r2SCAN run on Zr2Ga2Al (space group C2/m) (remark: metallic, and in good metals electrons carry most of the heat) finished: bulk over shear modulus = 1.59, longitudinal sound speed = 5.90 km/s, transverse sound speed = 3.45 km/s, mean sound speed = 3.82 km/s, Debye temperature = 432 K, minimum lattice thermal conductivity = 1.0 W/(m K)
r²SCAN+rVV10 run on amorphous Hf30.6La8.6O34N26.7 (remark: a learned potential made the glass) finished: harmonic heat capacity (500 K) = 0.297 J/(g K), harmonic heat capacity (600 K) = 0.306 J/(g K)
r²SCAN+rVV10 run on NaAg2AuCl8 (space group P2/m) finished: field gradient Vzz (Na) = 1.31 ×10²¹ V/m², field gradient's asymmetry (Na) = 0.64, quadrupole coupling size (Na) = 3.29 MHz, highest NQR line (Na) = 1.75 MHz
r²SCAN and r²SCAN+rVV10 run on tetragonal Cu2MoSe4 (space group I-42m) finished: largest Pockels coefficient = 4.66 pm/V, largest n3r = 106 pm/V, largest n3r over the permittivity along the field = 12.6 pm/V